According to a learned potential, CrF2 (P21/c) has an energy above this crystal of the lowest-lying other polymorph found in a search (ML potential only, both structures optimized) of 7 meV per atom.